{"compound": "NbSn3S2Se6", "space_group": "No. 156", "method": "r2SCAN+rVV10", "unit-cell volume (12 atoms) [Å³]": 294.6, "volume per atom [Å³]": 24.55}
{"compound": "IrS2", "space_group": "No. 136", "method": "SCAN", "unit-cell volume (Z = 2) [Å³]": 103.1}
{"compound": "K2BaSrAs2", "space_group": "No. 26", "method": "r2SCAN+rVV10", "unit-cell volume [Å³]": 417.5, "number of formula units Z": 2}
{"compound": "Hf3ZrCu4", "space_group": "No. 123", "method": "MACE-MPA-0 (machine-learned potential)", "unit cell volume [Å³]": 136.3, "number of formula units Z": 1}
{"compound": "Cu2PdSn", "space_group": "P21/m", "method": "PET-OMAD-S (machine-learned potential)", "cell volume [Å³]": 115.6, "number of formula units Z": 2}
{"compound": "HfTi3O8", "space_group": "P2/m", "method": "SevenNet-0+D3(BJ) (machine-learned potential)", "cell volume (12 atoms) [Å³]": 132.1}
{"compound": "Nd2Ni3Al5Pb4", "space_group": "No. 63", "method": "DFT (PBE)", "cell volume V [Å³]": 1259, "number of atoms in the cell": 56, "volume per atom [Å³]": 22.49}
{"compound": "BaLaGeSn", "space_group": "No. 38", "method": "r2SCAN meta-GGA", "volume of the unit cell [Å³]": 264.1, "number of formula units Z": 2}
{"compound": "NaK2F3", "space_group": "No. 139", "method": "PET-MAD-S 1.6 (machine-learned potential)", "cell volume V (12 atoms) [Å³]": 202.9, "volume per atom [Å³]": 16.91}
{"compound": "Ta2CrC3", "space_group": "No. 12", "method": "DFT (PBEsol)", "volume of the unit cell (24 atoms) [Å³]": 245.9, "volume per atom [Å³]": 10.25}
{"compound": "CeCuOS", "space_group": "P4/nmm", "method": "HSE06 hybrid DFT", "cell volume V [Å³]": 132.9, "number of atoms in the cell": 8, "volume per atom [Å³]": 16.62}
{"compound": "Fr2TlInCl6", "space_group": "Fm-3m", "method": "DFT (PBEsol)", "volume of the unit cell (Z = 4) [Å³]": 1330}
{"compound": "Th2MnN3", "space_group": "C2/m", "method": "DFT (PBEsol)", "cell volume [Å³]": 166.6, "number of formula units Z": 2}
{"compound": "MgNi2Al", "space_group": "No. 123", "method": "HSE12s", "unit-cell volume [Å³]": 50.69, "number of atoms in the cell": 4}
{"compound": "spinel Ag2MoO4", "method": "r2SCAN+rVV10", "cell volume [Å³]": 789.0, "number of formula units Z": 8, "volume per atom [Å³]": 14.09}
{"compound": "zinc blende GaP", "method": "GFN1-xTB (tight binding)", "volume of the conventional unit cell [Å³]": 180.5, "number of atoms in the cell": 8}